Simulation summary

PbPd6Bi [Amm2] | PBEsol | unit cell volume 797.5 Å³ | number of atoms in the cell 48
Ni₂Fe₃P₆TeO₂₄ [R3] | r²SCAN+U | unit cell volume (hexagonal axes, 108 atoms) 1310 Å³
CsKS [F-43m] | r²SCAN+D3(BJ) | unit cell volume 470.5 Å³ | number of atoms in the cell 12
TiCuZnGe [Pmmm] | HSE06 | conventional cell volume (4 atoms) 57.19 Å³